Calculations on cubic Co (Pm-3n) with DFT-r2SCAN yield a lowest optical phonon frequency at Γ (imaginary shown as negative) of 105.2 cm⁻¹.

With r2SCAN+rVV10, we obtain for tetragonal Ba7Bi2SbO2 (I4/mmm) a shear modulus G of 19.7 GPa, a Young's modulus of elasticity of 50.4 GPa, a Poisson ratio of 0.28, a crystallographic density D_x of 6.15 g/cc, a bulk modulus of 38.0 GPa and a universal anisotropic index of 0.18.

With DFT (LDA), we obtain for cubic Ba2YNbO6 (Fm-3m) (remark: doubtful) an average electron effective mass of 0.63 m0.

Calculations on triclinic ZnSnGePAs (P1) with DFT-HSE06 yield a lowest optical phonon frequency at Γ (imaginary shown as negative) of 67.07 cm⁻¹.

Calculations on monoclinic La6InBi2Te3 (C2/m) with r2SCAN+rVV10 yield a V_zz(In) of 7.34 ×10²¹ V/m², a η_Q(In) of 0.13, an absolute value of the nuclear quadrupole coupling constant of indium of 137 MHz, a highest ν_NQR(In) of 22.8 MHz, a V_zz(Bi) of 4.47 ×10²¹ V/m² and a η_Q(Bi) of 0.11.

With vdW-DF-cx, we obtain for HBr phase III (1.5 GPa) a lowest optical phonon frequency at Γ (imaginary shown as negative) of 61.27 cm⁻¹.

With DFT-r2SCAN, we obtain for trigonal MnCuSb2 (P-3m1) a highest spin moment in any atom-centred sphere of 3.67 μ_B.

With r2SCAN + spin-orbit coupling, we obtain for orthorhombic InAsSe (Pnma) (remark: The undoped crystal's own electrons and holes change the coefficient by 10 μV/K or more up to 10¹⁸ per cm³ at 900 K, and the second set's often at heavier doping and lower temperature too. Those values hang on the gap, and on giving electrons and holes the same relaxation time. r2SCAN usually makes a gap too narrow. HSE06 gives these bands a gap of 1.22 eV) an undoped electrical conductivity over relaxation time along the b axis at 600 K of 0.0016 ×10¹⁸ per Ω m s, an undoped electrical conductivity over relaxation time along the b axis at 900 K of 0.065 ×10¹⁸ per Ω m s, a conductivity-to-relaxation-time ratio (undoped, c direction, 600 K) of 0.0011 ×10¹⁸ per Ω m s and a conductivity-to-relaxation-time ratio (undoped, c direction, 900 K) of 0.037 ×10¹⁸ per Ω m s.

Calculations on cubic Mg2NiCu (Fm-3m) with DFT-PBEsol (remark: without LO-TO splitting) yield an ω_max(Γ) of 305 cm⁻¹.

With r2SCAN+rVV10 with HSE06 band edges, we obtain for N on Se's site in monoclinic InSe (C2/m) an ε(0/-1) − E_v of 0.32 eV and an E_c − ε(0/-1) of 1.26 eV.

Calculations on the (10-10) surface of Ba3Si6O12N2 (P-3) (ending in Si over O, from the bulk band edges) with DFT-HSE06 yield a valence band maximum below the vacuum level of 6.90 eV.

Calculations on monoclinic ZnCoP2O7 (C2) with r2SCAN+U yield a mean Bader basin volume V_Bader of Zn of 9.4 Å3, a mean Bader basin volume V_Bader of Co of 9.8 Å3, a mean Bader basin volume V_Bader of P of 2.7 Å3 and a mean Bader basin volume V_Bader of O of 13.4 Å3.

Calculations on YBiF6 (Fm-3m) with DFT-r2SCAN yield an Y–F nearest-neighbor distance of 2.18 Å and a Bi–F nearest-neighbor distance of 2.27 Å.

With r2SCAN+SOC, we obtain for tetragonal V5RhAl2 (P-4m2) a heat of formation of -0.39 eV/atom.

Calculations on O at the As position (O_As) in cubic Ga4SbAs3 (P-43m) with r2SCAN+rVV10 with HSE06 band edges yield an ε(+1/-1) − E_v of 0.32 eV and an E_c − ε(+1/-1) of 0.51 eV.

Calculations on Ca2Pd2Al (Immm) with DFT-r2SCAN yield a plasma energy of 4.44 eV, a root mean square (RMS) electron velocity on the Fermi surface of 6.35 ×10⁵ m/s, a bulk resistivity × electron mean free path of 17.7 ×10⁻¹⁶ Ω m², a minimum plasma frequency of 2.69 eV, a maximum plasma energy ħω_p of 6.34 eV and a figure of merit ρλ along the optimal transport axis of 9.72 ×10⁻¹⁶ Ω m².

Calculations on tetragonal V3Rh2 (I4/mmm) with DFT-r2SCAN yield an unscreened Drude plasma energy of 4.32 eV, a minimum unscreened ħω_p over polarizations of 3.23 eV, an energy of the lowest plasmon mode of 11.41 eV, a plasmonic figure of merit −ε′/ε″ at 633 nm of 0.13, a solar absorptance at zero transmittance of 34 % and a daylight transmittance of a 10 nm film of 12 %.

Calculations on monoclinic Pt4CuAl3 (P2/m) (in the Ag4CuAl3 lattice) with DFT-r2SCAN yield an average distance from each atom to its closest neighbor of 2.665 Å and a ⟨d_NN⟩ (Pt site, 12-fold coordination) of 2.830 Å.

Calculations on a configurationally random alloy of Sc2Te1.125Se1.875 (Fddd) with DFT-HSE06 yield a calculated E_g^SOC of 0.76 eV, a calculated minimum direct energy gap of 0.98 eV, a calculated band gap bowing parameter of 0.46 eV and a SOC-corrected bandgap bowing parameter of 0.52 eV.

With DFT-r2SCAN, we obtain for tetragonal Zr8CuAg3 (P4/mmm) an average volume per atom of 20.8 Å³/atom.

Calculations on C3H6Br2Cu2N6 (P21/m) with r2SCAN+rVV10 yield an average electron effective mass of 0.62 m0.

Calculations on Li2Cd3(SeO3)4 (P-1) with DFT-r2SCAN yield an average electron effective mass of 2.00 m0.

With perturbation theory (r2SCAN), we obtain for monoclinic TlCu2VTe4 (Cc) (temperature: 600, bands: hse06, carriers: holes, doping: 19) an AMSET input high-frequency relative permittivity of 11.4.

Calculations on cubic copper niobium selenide (110) on an ilmenite-type calcium stannate (10-14) substrate with r2SCAN+rVV10 yield a work of separation of 1.05 J/m^2, a minimum interfacial distance of 1.90 Å and a potential step due to the interface dipole of -0.141 eV.